Calculated properties

TaY₂Te₅ (No. 2) by r2SCAN+rVV10 → unit cell volume (64 atoms) 2059 Å³, volume per atom 32.17 Å³
CsClF₂ (No. 72) by DFT-r2SCAN → volume of the unit cell (16 atoms) 371.2 Å³
WB2 (R-3m) by DFT-r2SCAN → unit-cell volume (hexagonal axes) 500.6 Å³, number of formula units Z 18
FeSi-type GaPd by rev-vdW-DF2 → volume of the unit cell (Z = 4) 120.0 Å³
Y2VMoO6 (P21/c) by r2SCAN+U → volume of the conventional unit cell 236.8 Å³, number of formula units Z 2
FrKCl2 (R-3m) by HSE12 → unit cell volume (hexagonal axes, 12 atoms) 461.4 Å³
K₂Hf₃O₈ (No. 11) by r2SCAN0 → unit-cell volume 441.0 Å³, number of atoms in the cell 26, volume per atom 16.96 Å³
NbTaLiKO₆ (No. 146) by DFT (LDA) → cell volume (hexagonal axes) 354.6 Å³, number of atoms in the cell 30
Cd₂ZnF₂Br₄ (No. 47) by DFT (LDA) → unit cell volume 493.9 Å³, number of atoms in the cell 18, volume per atom 27.44 Å³
PtPbS (No. 198) by DFT-r2SCAN → unit-cell volume 246.5 Å³, number of formula units Z 4
BTe (No. 166) by r2SCAN+D3(BJ) → unit cell volume (hexagonal axes) 247.9 Å³, number of atoms in the cell 12
CdSe (R-3m) by rev-vdW-DF2 → conventional cell volume (hexagonal axes) 328.5 Å³, number of atoms in the cell 12
tellurium tetraiodide (TeI₄) (No. 141) by HSE06+D3 → volume of the conventional unit cell (80 atoms) 3175 Å³, volume per atom 39.69 Å³
yttrium dodecaboride (YB₁₂) (No. 225) by r2SCAN+rVV10 → volume of the unit cell 419.1 Å³, number of formula units Z 4, volume per atom 8.060 Å³
Pt₂CaAs (No. 122) by DFT-r2SCAN → unit cell volume (16 atoms) 399.5 Å³
O3-type NaCrS2 (R-3m) by DFT-PBEsol → volume of the conventional unit cell (hexagonal axes) 208.5 Å³, number of atoms in the cell 12
ZrLiCsF₆ (No. 163) by PET-MAD-S 1.6+D3(BJ) (machine-learned potential) → unit-cell volume (18 atoms) 327.6 Å³
lithium hydride (LiH) (No. 225) by DFT-PBEsol → volume of the conventional unit cell 63.07 Å³, number of formula units Z 4
Sn₄AgCs₃ (No. 40) by DFT-PBE → unit cell volume 1522 Å³, number of atoms in the cell 32, volume per atom 47.56 Å³
TaAsCl (No. 187) by DFT (LDA) → unit cell volume 113.1 Å³, number of formula units Z 2
Ga₂PAs (No. 31) by DFT-PBE → volume of the unit cell 180.7 Å³, number of atoms in the cell 8
PbW₄La₂SiGe₂C₂ (No. 107) by MACE-MPA-0 (machine-learned potential) → cell volume (24 atoms) 431.2 Å³, volume per atom 17.97 Å³
In₃AlNP₃ (No. 8) by GFN1-xTB (tight binding) → unit cell volume 359.3 Å³, number of formula units Z 2
MgBa₂H₆ (No. 225) by DFT-HSE06 → unit cell volume (36 atoms) 525.9 Å³